First-principles data

r²SCAN run on GaNb2S4 (space group Imm2) finished: quadrupole coupling size (Nb) = 33.4 MHz, highest NQR line (Nb) = 5.56 MHz
r²SCAN+rVV10 run on BaLaInSe4 (space group P2_1/m) finished: quadrupole coupling size (La) = 51.2 MHz, highest NQR line (La) = 9.83 MHz, field gradient Vzz (In) = -3.91 ×10²¹ V/m², field gradient's asymmetry (In) = 0.78, quadrupole coupling size (In) = 73.0 MHz, highest NQR line (In) = 11.5 MHz
r²SCAN run on ScPdAs (space group P6_3mc) finished: quadrupole coupling size (As) = 42.0 MHz, highest NQR line (As) = 21.0 MHz
r²SCAN+U+rVV10 run on NiCo2O6 (space group Cmce) finished: quadrupole coupling size (Co) = 137 MHz, highest NQR line (Co) = 29.4 MHz
r²SCAN run on TaNbRhPt (space group Pmmm) finished: quadrupole coupling size (Nb) = 6.04 MHz, highest NQR line (Nb) = 0.975 MHz, field gradient Vzz (Rh) = -1.26 ×10²¹ V/m²
r²SCAN+rVV10 run on C14H8Cl2CuO4 (space group P2_1/c) finished: quadrupole coupling size (Cl) = 69.5 MHz, highest NQR line (Cl) = 34.8 MHz
r²SCAN run on Sr2NiAl4Ge2 (space group I4/mmm) finished: quadrupole coupling size (Ni) = 2.33 MHz, highest NQR line (Ni) = 1.17 MHz, field gradient Vzz (Al) = 3.13 ×10²¹ V/m², field gradient's asymmetry (Al) = 0.60, quadrupole coupling size (Al) = 11.1 MHz, highest NQR line (Al) = 3.14 MHz
r²SCAN run on KSr2TaO5 (space group Immm) finished: quadrupole coupling size (Sr) = 46.3 MHz, highest NQR line (Sr) = 7.55 MHz, field gradient Vzz (Ta) = -18.1 ×10²¹ V/m², field gradient's asymmetry (Ta) = 0.48, quadrupole coupling size (Ta) = 1386 MHz, highest NQR line (Ta) = 290 MHz
r²SCAN run on Y3In2Al (space group Cmmm) finished: quadrupole coupling size (Al) = 1.12 MHz, highest NQR line (Al) = 0.331 MHz
r²SCAN+rVV10 run on CsInGa2Cl8 (space group P-3) finished: quadrupole coupling size (In) = 50.8 MHz, highest NQR line (In) = 8.47 MHz, field gradient Vzz (Ga) = -0.22 ×10²¹ V/m², field gradient's asymmetry (Ga) = 0.00, quadrupole coupling size (Ga) = 0.902 MHz, highest NQR line (Ga) = 0.451 MHz
r²SCAN+U+rVV10 run on Rb2CrBr4Cl2 (space group Cmme) finished: quadrupole coupling size (Cl) = 22.5 MHz, highest NQR line (Cl) = 11.2 MHz
r²SCAN+rVV10 run on Ba2BiAs2 (space group Immm) finished: quadrupole coupling size (Bi) = 1300 MHz, highest NQR line (Bi) = 217 MHz, field gradient Vzz (As) = 23.8 ×10²¹ V/m², field gradient's asymmetry (As) = 0.93, quadrupole coupling size (As) = 179 MHz, highest NQR line (As) = 102 MHz